magnesium tin nitride (I-42d), Li_Mg center by r²SCAN with HSE06 band edges => luminescence band width at 300 K for capture of an electron by the defect with charge 0 0.44 eV
In6MoO12 (R-3), electrons by r²SCAN + SOC => thermopower at 900 K for a doping level of 1e+18 cm⁻³ -808 uV/K, thermopower at 900 K for a doping level of 1e+19 cm⁻³ -610 uV/K, thermopower at 900 K for a doping level of 1e+20 cm⁻³ -411 uV/K, thermopower at 900 K for a doping level of 1e+21 cm⁻³ -212 uV/K
Mg4Ni2MnO8 (Pmmn) by r²SCAN+U => largest local moment 2.64 μ_B, μ_0M 0.00 T, energy gain of the FM state over the most stable alternative spin configuration -31.6 meV per magnetic atom
Sr2InIO6 (C2/m) by r2SCAN => closest I–O contact distance 2.09 angstrom, closest In–O contact distance 2.16 angstrom, closest Sr–O contact distance 2.49 angstrom
Ti6C3O2 (C2/m) by phonons alone in r²SCAN, at 300 K => electron mean free path λ (300 K) 8.1 nm, resistivity due to electron-phonon scattering at 300 K 29.14 micro-ohm cm
ScHf2Ir3 (P4/mmm) by PBEsol => density of states N(E) averaged over approximately E_F ± 0.2 eV 0.597 states/eV per atom, Drude ħω_p (rms average over x, y and z) 5.122 eV, ab-plane unscreened plasma frequency 4.139 eV, c-axis Drude plasma frequency 6.667 eV, direction-averaged ρλ 10.90 10⁻¹⁶ Ω m², product of resistivity and electron mean free path in the ab plane 14.52 10⁻¹⁶ Ω m²
Ta3As (I-4) by r2SCAN => main component V_zz of the EFG tensor at As 6.04 ×10²¹ V/m², asymmetry parameter of the electric field gradient at As 0.36, magnitude of e²qQ/h at the As site 45.5 MHz, highest zero-field quadrupole resonance frequency of the As nuclei 23.2 MHz
CeEuTe6 (Amm2) by r²SCAN+rVV10 => formation energy -1.1 eV/atom
Tl3UBr2Cl6 (C2/m) by r²SCAN+rVV10 => energy above the convex hull 70 meV atom⁻¹, cohesive energy of the solid 3.46 eV/atom, mass density 5.02 g/cm^3, heat of formation with spin-orbit effects included -1.438 eV/atom
inverse Heusler Fe2CoSi (F-43m) by r2SCAN => atomization energy per atom 5.00 eV/atom
In5GaI6 (C2/m) by r²SCAN+rVV10 => average volume per atom 40 Å³/atom
ordered Mg0.25Zn0.75Se (I-42m), Se_Zn center, Wyckoff position 2b at (0, 0, 0.5), most favourable chemical potential limit for the defect by r²SCAN with HSE06 band edges => E_f(q = +2, E_F = E_VBM) 0.73 eV, E_f(q = +1, E_F = E_VBM) 1.04 eV, E_f(q = 0, E_F = E_VBM) 1.77 eV, E_f(q = -1, E_F = E_VBM) 3.63 eV, E_f(q = -2, E_F = E_VBM) 5.62 eV